Calculated properties

Formula & Symmetry & Theory & Remark & Net magnetic moment [μB per formula unit] \\
\hline
double perovskite Sr$_2$YTaO$_6$ & - & r2SCAN meta-GGA & - & 0.00 \\
Na$_2$NiV$_2$F$_{14}$ & C2/m & r2SCAN meta-GGA & another spin order may be lower & 2.05 \\
KCu$_4$Sb$_2$ & R-3m & r2SCAN meta-GGA & - & 0.00 \\
Ta$_4$Pt$_2$C$_3$ & P-3m1 & r2SCAN meta-GGA & - & 0.00 \\
VPd2Pt & P21/m & r2SCAN meta-GGA & - & 0.00 \\
Li$_5$Al$_3$Se$_6$I$_2$ & I-43m & r²SCAN+rVV10 & - & 0.00 \\
GdB$_2$ & Fd-3m & r2SCAN meta-GGA & - & 7.1 \\
MnCrMoO$_6$ & P4$_2$nm & r²SCAN+U & - & 7.00 \\